Computed values

Within r2SCAN+rVV10, La2GeSiSe (R3m) is found to have a total magnetic moment of 0.00 μB/formula unit.
ErRuO4 (P-1) was studied in r²SCAN (remark: 4f moments left out), where its total magnetic moment equals 0.00 μB/formula unit.
BeAl2GeO6 (P2_1, monoclinic) was studied in r²SCAN, where its total magnetic moment equals 0.00 μB/formula unit.
Within optB86b-vdW, Mn3Co3GaSi (P4mm, tetragonal) (remark: another spin order may be lower) is found to have a total magnetic moment of 8.69 μB/formula unit.
Cs4CuVF8 (I4/mcm, tetragonal) was studied in PBE+U (remark: another spin order may be lower), where its total magnetic moment equals 3.8 μB/formula unit.
LaYMn4Si4 (P4/mmm, tetragonal) was studied in r²SCAN, where its total magnetic moment equals 0.00 μB/formula unit.
Y3In3TiTe8 (R-3m) was studied in r2SCAN+rVV10, where its total magnetic moment equals 0.22 μB/formula unit.
Within r²SCAN, Hf4As8O27 (P1, triclinic) is found to have a total magnetic moment of 0.00 μB/formula unit.